At the r2SCAN meta-GGA level, Mn2Ni8Ga3Al2Si (P4mm) shows a net moment per formula unit of 8.78 μB.
According to r2SCAN meta-GGA, FrPuF6 (R-3) has a net moment m per formula unit of 3.00 Bohr magnetons.
According to r2SCAN meta-GGA, GaAlSiS4 (I222) has a magnetic moment of 0.00 μB/formula unit.
At the r2SCAN+U level, Ni3(AsO4)2 (Cmce) (remark: the magnetic order is undecided) shows a magnetic moment of 2.00 μB per formula unit.
At the r2SCAN+rVV10 level, CdTeO3 (Pbca) shows a total magnetic moment of 0.00 μB/formula unit.
According to DFT-LDA, PrCu3C2 (P6/mmm) (remark: another spin order may be lower) has a magnetic moment per formula unit of 2.24 μB.
According to PBE0, Gd4O4SeS (P2/m) (remark: another spin order may be lower) has a net magnetic moment of 28.0 μB/formula unit.
At the r2SCAN meta-GGA level, Na2Ba4O4(O2) (R3m) shows a magnetic moment of 0.00 μB/formula unit.
At the r2SCAN meta-GGA level, CoZn2Al6 (P-62m) shows a magnetic moment of 0.44 μB/formula unit.
At the DFT (PBEsol) level, RbNiF3 (Pm-3m) shows a net magnetic moment of 0.00 μB per formula unit.
According to r2SCAN+rVV10, LuCuAsO (P4/nmm) has a total spin moment per formula unit of 0.00 μB.
At the r2SCAN meta-GGA level, Ho3Au3Sb4 (I-43d) (remark: 4f moments left out) shows a total moment μ_tot of 0.00 μB per formula unit.
According to DFT (PBE), LaPtAl (Pnma) has a net magnetic moment of 0.00 μB per formula unit.
At the r2SCAN meta-GGA level, Ir13Ga12Si16 (Pm-3m) shows a total magnetic moment of 0.00 μB/formula unit.
At the r2SCAN meta-GGA level, ErY2CuO6 (P-1) (remark: 4f moments left out) shows a net moment m per formula unit of 0.00 Bohr magnetons.
According to r2SCAN+rVV10, MgZn2S3 (Cmc21) has a total magnetic moment of 0.00 μB/formula unit.
According to DFT (PBE), LaRh2Ga (Cmcm) has a net magnetic moment of 0.00 μB/formula unit.
According to r2SCAN meta-GGA, A-site-ordered spinel CuInCr4S8 has a magnetic moment of 0.00 μB per formula unit.
At the r2SCAN meta-GGA level, Ba4CoZnAs4 (P-1) shows a total magnetic moment per formula unit of 0.00 μB.
According to r2SCAN meta-GGA, La2Mn3ZnGe4 (P-4m2) has a net magnetic moment of 0.00 μB per formula unit.
At the r2SCAN meta-GGA level, Ba2Ca2Cu2Ga2O6SeS (Pmma) shows a net moment of 0.00 μB/formula unit.
At the r2SCAN+U+rVV10 level, NaMnF4 (C2/m) (remark: the magnetic order is undecided) shows a magnetic moment per formula unit of 4.00 μB.
According to r2SCAN meta-GGA, Be3Si2 (P-3) has a net moment of 0.00 μB/formula unit.
According to r2SCAN meta-GGA, Ti4In2C (Pnnm) has a magnetic moment of 0.00 μB/formula unit.